When dilute-limit As incorporation in FeSi-type MnSi is calculated with r²SCAN (remark: it replaces Si; with a chemical potential of -0.14 eV for the replaced atom), the heat of solution from its element is 0.62 eV.